trigonal InGaAlN₃ (P3m1, #156) / PBEsol / conventional cell volume 148.6 Å³ / number of formula units Z 2 / volume per atom 12.38 Å³
V6C2N (P-31m) / r2SCAN / conventional cell volume 95.49 Å³ / number of formula units Z 1
rhombohedral Co₅Pt₂Ni (R3m, #160) / EAM (force field) / unit-cell volume (hexagonal axes, 24 atoms) 289.4 Å³
tetragonal CaIn₂As (P4/mmm, #123) / PBEsol / volume of the conventional unit cell 94.76 Å³ / number of formula units Z 1 / volume per atom 23.69 Å³
Mg2PtSi (P63/mmc) / LDA / cell volume V (Z = 2) 131.1 Å³ / volume per atom 16.38 Å³
triclinic AuGa₆Br₆Cl₅ (P1, #1) / r²SCAN+rVV10 / unit cell volume (Z = 1) 525.8 Å³
CdZn4Se4Te (R3m) / PBEsol+U / unit cell volume (hexagonal axes) 724.6 Å³ / number of formula units Z 3 / volume per atom 24.15 Å³
tetragonal Zr₅Zn (P4/mmm, #123) / LDA / unit cell volume (6 atoms) 121.7 Å³